Computed values

compound; symmetry; case; theory; remark; result
Sc4Bi4TeSe3; I4mm; -; PET-MAD-S 1.6 (machine-learned potential); -; E_f -0.97 eV per atom
Sr2CaSbO6; C2/m; -; r2SCAN; -; "principal EFG component V_zz at the Sr site -4.20 ×10²¹ V/m²; η_Q(Sr) 0.47; magnitude of C_Q(Sr) 31.0 MHz; highest zero-field quadrupole resonance frequency of the Sr nuclei 5.07 MHz; principal EFG component V_zz at the Ca site -1.11 ×10²¹ V/m²; η_Q(Ca) 0.35"
HfTiZn2; P4mm; -; r2SCAN; -; "mass density 8.856 g/cm^3; mean nearest-neighbour distance 2.740 Å; a-axis length 2.982 Å; unit-cell edge length c 7.532 Å; mean distance between the Zn site and its first-shell neighbors 2.877 Å"
cubic perovskite RbHgF3; Pm-3m; -; r2SCAN; -; "electron Fröhlich coupling constant 5.10; E_b (electron polaron) 133 meV; polaron mass for electrons 1.5 m₀; mean polar LO phonon energy 24 meV"
Er3Cu4Ge4; Immm; -; r2SCAN; metallic, and in good metals electrons carry most of the heat; "B/G 1.45; longitudinal wave velocity 4.80 km/s; transverse wave speed c_T 2.88 km/s; mean sound velocity v_m 3.18 km/s; Debye temperature (Θ_D) 368 K; minimum lattice thermal conductivity 0.89 W/m-K"
MgTiF6; P-31c; uniaxial [0001] strain of -1.5%; r2SCAN; -; calculated band gap 5.34 eV
Cs2BiOF5; I4mm; -; r2SCAN+D3(BJ)-ATM; -; "lowest q = 0 optical phonon frequency ν_opt (minus sign if imaginary) 48.86 cm-1; relative permittivity ε_r (electronic contribution, averaged over directions) 2.255; long-wavelength index of refraction (isotropic average) 1.502; n_e − n_o 0.034"
Cs2RbF3; Immm; -; r2SCAN; -; calculated band gap 6.13 eV
Zn7S4Se3; R3m; -; r2SCAN+D4; -; average volume per atom 20.7 Å³/atom
Tl3Pu2HfSe6; C2/m; -; r2SCAN+rVV10; -; "Tl 6s orbital occupancy per atom 1.9; normalized first moment of the occupied Tl 6s projected density of states about E_F -5.99 eV; Tl 6p orbital occupancy per atom 0.9; Pu 6d orbital occupancy per atom 1.9; Pu 5f orbital occupancy per atom 5.5; normalized first moment of the occupied Pu 5f projected density of states about E_F -0.91 eV"
LaPO4(001) covered by CuZn(110); -; -; r2SCAN+rVV10 with HSE06 band edges; -; Schottky barrier Φ_n 3.19 eV
Sr4MgTe5; R-3m; lattice fixed to that of Ca4MgTe5; r2SCAN; -; "mean nearest-neighbour distance 3.126 Å; average distance from the Sr site to its 6 nearest neighbors 3.196 Å"